ZrRaF6 (Fm-3m, no. 225)
functional: hybrid DFT (HSE06)
calculated least direct gap: 8.91 eV

CdZn3S4 (P-43m)
functional: DFT (r2SCAN)
mean linear thermal expansion at 300 K: 6.9 ppm/K
mean linear thermal expansion from 300 to 1000 K: 7.7 ppm/K
fully quasi harmonic thermal expansion at 300 K: 7.1 ppm/K
mean Gruneisen parameter at 300 K: 0.83
thermal pressure at 300 K: 1.5 MPa/K
zero point swelling: 0.50 % of volume

Sc2Ba2Sb2S (I4/mmm, no. 139)
functional: r2SCAN+rVV10
field gradient Vzz (Ba): -4.77 ×10²¹ V/m²
field gradient's asymmetry (Ba): 0.00
quadrupole coupling size (Ba): 27.2 MHz
highest NQR line (Ba): 13.6 MHz
field gradient Vzz (Sc): -5.51 ×10²¹ V/m²
field gradient's asymmetry (Sc): 0.47

KTl2IrBr8 (P2/m)
functional: r2SCAN+rVV10
interband ε2 (0.5 eV): 2.6
interband ε2 (0.75 eV): 0.55
interband ε2 (1 eV): 2.4
interband ε2 (1.25 eV): 2.6
interband ε2 (1.5 eV): 2.3
interband ε2 (2 eV): 2.5